Crystal  Space group  Case  Theory  Result
MgNi2AsO6  P1  -  r2SCAN+U  formation energy from the elements -1.6 eV per atom
YZrGa3  Cmcm  -  DFT (r2SCAN)  Y 4d electron count per atom (filled states) 2.0; centroid of the occupied Y 4d PDOS (EF = 0) -2.10 eV; Zr 4d electron count per atom (filled states) 3.0; centroid of the occupied Zr 4d PDOS (EF = 0) -1.54 eV; Ga 4s electron count per atom (filled states) 1.0; centroid of the occupied Ga 4s PDOS (EF = 0) -7.02 eV
FrCuGaF6  Imma  -  DFT (r2SCAN)  magnetization M 0.0 Bohr magnetons per atom
YTiMnGe2  I-4m2  -  DFT (r2SCAN)  Ge 4s electron count per atom (filled states) 1.4; centroid of the occupied Ge 4s PDOS (EF = 0) -9.15 eV; Ge 4p electron count per atom (filled states) 3.3; centroid of the occupied Ge 4p PDOS (EF = 0) -3.01 eV
cubic Na3SbSe4  I-43m  at 3 GPa  DFT (PBEsol)  lowest ω_opt(Γ) (< 0 if imaginary) 64.94 cm-1; birefringence n∥ − n⊥ relative to the optic axis 0.000
VPd6Te  P4/mmm  -  DFT (r2SCAN)  volume scaling exponent of the magnetic moment 1.38; B 157 GPa
elpasolite Rb2KCrF6  -  -  r2SCAN+U  magnetization M 0.3 Bohr magnetons per atom
SrBi2Cu2O4Se2  I4/mmm  -  r2SCAN+rVV10  magnitude of CQ(Bi) 259 MHz; highest zero-field quadrupole resonance frequency of the Bi nuclei 43.1 MHz; Vzz(Cu) 3.42 ×10²¹ V/m²; η of the EFG at Cu 0.00; magnitude of CQ(Cu) 18.2 MHz; highest zero-field quadrupole resonance frequency of the Cu nuclei 9.08 MHz
ZnPdScO4  C2/c  -  DFT (r2SCAN)  Zn 3d electron count per atom (filled states) 9.9; band center ε_3d − E_VBM of occupied Zn states -5.63 eV; Pd 4d electron count per atom (filled states) 8.2; band center ε_4d − E_VBM of occupied Pd states -3.48 eV; Sc 3d electron count per atom (filled states) 1.2; band center ε_3d − E_VBM of occupied Sc states -4.23 eV
ZrPtZn  Cmcm  -  DFT (PBEsol)  lowest ω_opt(Γ) (< 0 if imaginary) 73.27 cm-1; λep 0.724; electronic mean free path ℓ at 300 K 4.145 nm
TiTa5C3  C2/m  -  DFT (r2SCAN)  400–700 nm absorption cross section per volume of a sphere in water in the small-particle limit 13 μm²/μm³; 700–1350 nm absorption cross section per volume of a sphere in water in the small-particle limit 6.6 μm²/μm³
Tl2TiI2Br4  I4/mmm  -  r2SCAN+rVV10 shifted to the HSE06 gap  theoretical absorption edge offset above Eg 0.30 eV; threshold energy for direct absorption of 10 per micrometer 2.46 eV; optical absorption coefficient for vertical transitions at a wavelength of 589 nm 0.090 per μm; ideal solar cell efficiency for a 0.5 μm thick absorber with direct absorption only 16.0 %
L11 PtCu  R-3m  +4.5% biaxial strain in the (11-20) plane, other dimensions held  DFT (PBEsol)  lowest ω_opt(Γ) (< 0 if imaginary) 86.65 cm-1
V2NiSi  P4/mmm  -  DFT (PBEsol)  lowest ω_opt(Γ) (< 0 if imaginary) 171.5 cm-1
Be2Si2As3P  C2  O on P's site  hybrid DFT (HSE06)  (+1/0) level relative to the valence band maximum 0.57 eV; (+1/0) level's depth below the conduction band minimum 1.03 eV; (0/-1) level relative to the valence band maximum 1.10 eV; (0/-1) level's depth below the conduction band minimum 0.50 eV
Hf5Bi4  I4/m  -  r2SCAN+rVV10  magnetization 0.097 T; spin polarisation P(EF) -16 %